Computed values

When Ba2ScInS5 [Cmc21] is calculated with r2SCAN+rVV10, the rigidity modulus is 27.5 GPa, the modulus of elasticity is 69.3 GPa, the Poisson's ratio (μ) is 0.26, the calculated density is 4.30 g cm⁻³, the bulk modulus under hydrostatic loading is 47.0 GPa and the universal anisotropy index A^U is 0.33.

We ran DFT (r2SCAN) on Zr4PtSi4 [C2/m] and found that its rigidity modulus is 101 GPa and its modulus of elasticity is 250 GPa.

We ran r2SCAN+U on CuMg5O6 [C2] and found that its rigidity modulus is 108 GPa and its modulus of elasticity is 267 GPa.

When ScNbCo2 [P4/mmm] is calculated with DFT (r2SCAN), the rigidity modulus is 73.0 GPa, the modulus of elasticity is 186 GPa, the Poisson's ratio (μ) is 0.28, the calculated density is 7.01 g cm⁻³, the bulk modulus under hydrostatic loading is 139 GPa and the universal anisotropy index A^U is 0.03.